Computed values

| compound | space group | case | method | remark | result |
|---|---|---|---|---|---|
| hexagonal Y9Mg4Co | P6_3/mmc | - | r2SCAN meta-GGA | - | bulk modulus 45 GPa |
| LiMnVF6 | P42nm | - | r2SCAN+U | - | electrons per atom (filled shells, Mn 3d) 5.1; band centre from the valence band top (filled shells, Mn 3d) -1.99 eV; electrons per atom (filled shells, V 3d) 2.9; band centre from the valence band top (filled shells, V 3d) -2.31 eV; electrons per atom (filled shells, F 2p) 5.7; band centre from the valence band top (filled shells, F 2p) -4.80 eV |
| Sc4Zn | I4/mmm | - | r2SCAN meta-GGA | - | states at the Fermi level 0.83 per eV per atom |
| MoTe2 | P-6m2 | at 300 K | r2SCAN+rVV10 | - | median speed (heat carriers along the worst direction) 1.2 km/s; median lifetime (heat carriers along the worst direction) 110 ps |
| YSc2N3 | P-3m1 | Mg on Y's site | r2SCAN with HSE06 band edges | - | transition level above valence band (0/-1) 0.00 eV; transition level below conduction band (0/-1) 0.91 eV |
| 1L-MoSi2N4/Au(110) | - | - | r2SCAN+rVV10 with HSE06 band edges | this method failed a lab check: a barrier's change between two contacts, against spectra | electron barrier 0.695 eV; hole barrier 1.682 eV |
| trigonal Ti3NbZn8 | P3m1 | - | r2SCAN meta-GGA | - | bulk modulus 127 GPa |
| rhombohedral Tl3U3SnS8 | R-3m | - | r2SCAN+rVV10 | - | nearest neighbours (U–S) 2.72 Å; nearest neighbours (Sn–S) 2.86 Å; nearest neighbours (Tl–S) 3.21 Å |
| YRh3Cu2 | P6/mmm | - | r2SCAN meta-GGA | - | interband ε2 (3 eV) 11; interband ε2 (5 eV) 6.0 |
| tetragonal ScIn3Se6 | P-4m2 | - | r2SCAN+rVV10 | - | calculated least direct gap 0.83 eV |
| monoclinic Na3LiNp2S6 | C2/m | - | r2SCAN meta-GGA | - | electron mass (along b) 5.2 m_e; electron mass (along a) 13 m_e |
| KAlSeTe | P21 | - | DFT (PBEsol) | - | formation energy -0.90 eV per atom |
| monoclinic TiPt2S3Se3 | Cm | neutral vacancy on the sulfur sublattice (site 1 of 3), 27-atom cell, from the pure elements | r2SCAN+D3(BJ) | - | formation energy 1.89 eV |
| orthorhombic KNaAu2S2 | Amm2 | - | HSE06 hybrid DFT | - | bulk modulus 12 GPa |
| triclinic SrBi6O4(PO4)4 | P-1 | (001) facet, top layer Bi, then O, from the bulk band edges | HSE06 hybrid DFT | - | surface ionization energy 6.61 eV |
| rhombohedral La3Pt2 | R-3m | - | r2SCAN+rVV10 | - | unscreened plasma energy of free electrons 3.32 eV; least unscreened plasma energy over polarisations 2.84 eV; lowest plasmon 2.95 eV; width of clear window above plasmon 0.00 eV; plasmonic quality −ε1/ε2 at 633 nm 0.66; sunlight absorbed by an opaque piece 40 % |